DFT results

crystal; space group; theory; result
Sr4ZnTl; P4/mmm; SG4; volume of the conventional unit cell (6 atoms) 225.5 Å³
Cu2BeSiTe4; I-42m; r2SCAN meta-GGA; conventional cell volume (16 atoms) 401.3 Å³
La7Co4C9; C2/m; GGA-PBE; "conventional cell volume 675.2 Å³; number of formula units Z 2; volume per atom 16.88 Å³"
EuGa2Se4; Fddd; PBE0; "unit cell volume 6030 Å³; number of atoms in the cell 224"